Calculated properties

Q: What does r2SCAN meta-GGA give for Au3In2Sb (Immm)?
A: The hull distance is 54 meV/atom, the cohesive energy E_c is 3.09 eV/atom, the electronic density of states at the Fermi level N(E_F) is 0.38 per eV per atom, the γ_bare is 5.34 mJ/(mol K²), the density ρ is 11.34 g/cm³ and the formation energy with SOC is -0.146 eV/atom.

Q: What does r2SCAN meta-GGA give for ScRu2Ga (P4/mmm)?
A: The hull distance is 50 meV/atom, the cohesive energy E_c is 5.33 eV/atom, the electronic density of states at the Fermi level N(E_F) is 0.86 per eV per atom, the γ_bare is 8.08 mJ/(mol K²) and the density ρ is 8.79 g/cm³.

Q: What does PBEsol+DMFT give for the RhPd4Ni4 (100) surface (I4/mmm) (t_film = 7.9 Å)?
A: The Sommerfeld constant is 106.20 mJ/(mol K²).

Task: estimate the r2SCAN meta-GGA result for CrAl4 (I4/m).
Answer: hull distance 58 meV/atom, cohesive energy E_c 3.67 eV/atom, electronic density of states at the Fermi level N(E_F) 0.44 per eV per atom, γ_bare 5.15 mJ/(mol K²) and density ρ 3.53 g/cm³

Q: What does r2SCAN meta-GGA give for Sc6Pd2Zn (Immm)?
A: The hull distance is 54 meV/atom, the cohesive energy E_c is 4.25 eV/atom, the electronic density of states at the Fermi level N(E_F) is 1.02 per eV per atom, the γ_bare is 21.60 mJ/(mol K²) and the density ρ is 4.84 g/cm³.

Task: estimate the r2SCAN meta-GGA result for YIn8 (I4/mmm).
Answer: cohesive energy E_c 2.74 eV/atom, electronic density of states at the Fermi level N(E_F) 0.45 per eV per atom, γ_bare 9.54 mJ/(mol K²) and density ρ 7.24 g/cm³

Task: estimate the r2SCAN meta-GGA result for CaMgGa2 (Pnma).
Answer: hull distance 27 meV/atom, cohesive energy E_c 2.79 eV/atom, electronic density of states at the Fermi level N(E_F) 0.39 per eV per atom, γ_bare 3.64 mJ/(mol K²) and density ρ 3.70 g/cm³

Task: estimate the PBEsol, quasi-harmonic to first order, at constant pressure, with the electrons' part, if any result for Ba4Mo6O19 (I23).
Answer: PBEsol specific heat at constant pressure at 300 K 568 J/(mol K)

Experiment gives GeP (C2/m) a standard entropy of 63 J/(mol K) (298.15 K).
Q: What does r2SCAN+rVV10 give for monoclinic germanium monophosphide (GeP)?
A: The S_vib at 50 K is 5.0 J/(mol K), the S_vib at 100 K is 15.8 J/(mol K), the S_vib at 200 K is 37.0 J/(mol K), the S_vib at 298 K is 53.4 J/(mol K), the S_vib at 600 K is 86.0 J/(mol K) and the S_vib at 1000 K is 110.8 J/(mol K).

In the lab, MgNi3C (Pm-3m) shows a Sommerfeld coefficient of 27.6 mJ/(mol K²) (cubic anti-perovskite).
Q: What does r2SCAN meta-GGA give for perovskite MgNi3C?
A: The hull distance is 53 meV/atom, the cohesive energy E_c is 4.77 eV/atom, the electronic density of states at the Fermi level N(E_F) is 0.96 per eV per atom, the γ_bare is 11.35 mJ/(mol K²) and the density ρ is 6.51 g/cm³.

Q: What does r2SCAN meta-GGA give for Gd5C6Cl3 (C2/m)?
A: The hull distance is 0.0 meV/atom, the cohesive energy E_c is 6.07 eV/atom, the electronic density of states at the Fermi level N(E_F) is 0.24 per eV per atom, the γ_bare is 8.0 mJ/(mol K²) and the density ρ is 6.16 g/cm³.

Task: estimate the PET-OMat, harmonic, on a structure that the potential relaxed and DFT didn't result for Ti4CoIr (Cmmm).
Answer: MLIP ratio of the top to the bottom of the first phonon gap (1 if gapless) 1, zero-point energy from a machine-learned potential 37.0 meV/atom and vibrational entropy at 298 K from a machine-learning potential 172.8 J/(mol K)

Task: estimate the r2SCAN+rVV10 result for La3PS2 (Immm).
Answer: hull distance 0.0 meV/atom, cohesive energy E_c 6.03 eV/atom, electronic density of states at the Fermi level N(E_F) 0.41 per eV per atom, γ_bare 5.82 mJ/(mol K²) and density ρ 5.44 g/cm³

Task: estimate the r2SCAN meta-GGA result for SrAg2V4O12 (P4/nbm).
Answer: heat capacity at constant volume (50 K) 89 J/(mol K), heat capacity at constant volume (100 K) 188 J/(mol K), heat capacity at constant volume (200 K) 298 J/(mol K), heat capacity at constant volume (298 K) 357 J/(mol K), heat capacity at constant volume (600 K) 431 J/(mol K) and heat capacity at constant volume (1000 K) 458 J/(mol K)

Task: estimate the r2SCAN meta-GGA result for brownmillerite Ca2MnGaO5 (Ima2).
Answer: hull distance 0.0 meV/atom, cohesive energy E_c 5.37 eV/atom, electronic density of states at the Fermi level N(E_F) 0.07 per eV per atom, γ_bare 1.44 mJ/(mol K²) and density ρ 4.31 g/cm³

Q: What does PBEsol+DMFT give for CoZn2Al6 (P-62m)?
A: The Sommerfeld constant is 9.216 mJ/(mol K²).